Crystal & Space group & Case & Method & Effective mass m* of electrons along the axis of smallest mass from the HSE06 hybrid functional [m_0] & m$_e$* (HSE06, heaviest direction) [m_0] & Assured HSE06 electron DOS effective mass [m_0] & HSE06 conduction-band complexity factor & Assured Fermi surface complexity factor for electrons from HSE06 \\
\hline
AlN & F-43m & carriers: electrons & HSE06 & 0.37 & 0.37 & 0.77 & 3 & 3 \\